DFT results

| Formula | Symmetry | System | Method | Remark | Result |
|---|---|---|---|---|---|
| orthorhombic CaHfO3(100) slab | - | outermost layer 2 O, subsurface CaO | r²SCAN | - | occupied surface-state energy relative to the VBM 0.36 eV; depth of empty surface states below the conduction band minimum 0.22 eV; isotropic part of the surface stress tensor (positive for tension) 0.6 N/m |
| Er2Si2O7 | C2/m | (111) surface, ending in O over ErO | r²SCAN | 4f levels left out | occupied surface-state energy relative to the VBM 0.25 eV; depth of empty surface states below the conduction band minimum 0.38 eV; isotropic part of the surface stress tensor (positive for tension) -0.2 N/m |
| cubic ThO2(111) slab | - | outermost layer O, subsurface Th | r²SCAN | - | occupied surface-state energy relative to the VBM 0.13 eV; isotropic part of the surface stress tensor (positive for tension) 3.4 N/m |
| KInP2O7 | P21/c | (001) surface, ending in half a plane of O over O | r²SCAN | - | occupied surface-state energy relative to the VBM 0.38 eV; depth of empty surface states below the conduction band minimum 0.55 eV; isotropic part of the surface stress tensor (positive for tension) 0.8 N/m |
| Ga2SnO4(120) slab | Ama2, #40 | outermost layer half a layer of O, subsurface O and Ga | r²SCAN | - | occupied surface-state energy relative to the VBM 0.99 eV; depth of empty surface states below the conduction band minimum 0.67 eV; isotropic part of the surface stress tensor (positive for tension) -0.9 N/m |
| Na2BeGeO4(001) slab | P21/c, #14 | outermost layer O, subsurface Be | r²SCAN | - | occupied surface-state energy relative to the VBM 0.19 eV; isotropic part of the surface stress tensor (positive for tension) 0.3 N/m |
| PbFCl-type NdSeF(101) slab | - | outermost layer Se, subsurface F | r²SCAN | 4f levels left out | occupied surface-state energy relative to the VBM 0.25 eV; isotropic part of the surface stress tensor (positive for tension) 2.2 N/m |
| orthorhombic LaInO3(100) slab | - | outermost layer 2 O, subsurface LaO | r²SCAN | - | occupied surface-state energy relative to the VBM 0.18 eV; depth of empty surface states below the conduction band minimum 0.55 eV; isotropic part of the surface stress tensor (positive for tension) 1.0 N/m |